When CdCa4Se5 (R-3m, rhombohedral) is calculated with r²SCAN+rVV10, the principal component of the electric field gradient at the cadmium site is 1.02 ×10²¹ V/m² and the asymmetry parameter η of the Cd EFG tensor is 0.00.
We ran DFT (r2SCAN) on BeLu2O4 (Fd-3m, cubic) and found that its net magnetic moment μ is 0.0 μB/atom.
We ran DFT (r2SCAN) on KZn(HPO4)(H2PO4)·H2O (P-1, triclinic) and found that its phosphorus 3p occupation number per atom is 1.1, its barycentre of the filled part of the P 3p band referenced to the valence band edge E_v is -5.25 eV, its oxygen 2p occupation number per atom is 5.1 and its barycentre of the filled part of the O 2p band referenced to the valence band edge E_v is -3.06 eV.
We ran PET-OMat-S (machine-learned potential) on RuCo2Ni2 (C2/m) and found that its average volume per atom is 11 Å³/atom.
We ran r²SCAN+SOC on positive charge carriers (holes) in calcium hexaboride (CaB6) (Pm-3m, cubic) (remark: The undoped crystal's own electrons and holes change the coefficient by 10 μV/K or more up to 10²⁰ per cm³ at 300 K, up to 10²⁰ at 600 K and up to 10²⁰ at 900 K, and the second set's often at heavier doping and lower temperature too. Those values hang on the overlap, and on giving electrons and holes the same relaxation time. r2SCAN can close a real gap. HSE06 gives these bands a gap of 0.37 eV) and found that its 300 K Seebeck coefficient when doped to 1e+18 carriers per cubic centimeter is 19 uV/K, its 300 K Seebeck coefficient when doped to 1e+19 carriers per cubic centimeter is 34 uV/K, its 300 K Seebeck coefficient when doped to 1e+20 carriers per cubic centimeter is 89 uV/K and its 300 K Seebeck coefficient when doped to 1e+21 carriers per cubic centimeter is 36 uV/K.
We ran HSE06+SOC on the Ge–Al0.1875Ga0.8125P0.5Sb0.5 heterointerface grown on Ge(110) (remark: this method failed a lab check: barrier for electrons) and found that its conduction band offset E_c(second layer) − E_c(first layer) is 0.015 eV.
When C20H34N4O18U2 (P-1, triclinic) is calculated with r²SCAN+rVV10, the E_f is -0.8 eV atom⁻¹.
When Ba6SbSe2I3 (C2/m) is calculated with r²SCAN+rVV10, the E_f is -1.9 eV atom⁻¹.
When Al3GaN4 (C2/m, monoclinic) is calculated with DFT (PBEsol), the electron effective mass is 0.38 m_0.
We ran DFT (r2SCAN) on SrRuPdSn2 (P4/nmm) and found that its Fermi-level density of states g(E_F) in the presence of SOC is 0.54 per eV per atom.
When LaAsO (P21/m, monoclinic) is calculated with DFT (r2SCAN), the C44 is 26.3 GPa, the C55 is 29.4 GPa, the C66 is 49.9 GPa, the C15 is -17.4 GPa, the C25 is 8.7 GPa and the C35 is -33.8 GPa.
When Rh(111) on TiO2-ended SrTiO3(001) (cubic perovskite structure) is calculated with r²SCAN+rVV10 (remark: this method failed a lab check: a work of adhesion's change between two substrates), the work of separation (WoS) is 1.74 J/m², the adhesion work (no more than twice the surface energy of the metal) is 1.74 J/m² and the θ_c is 110 °.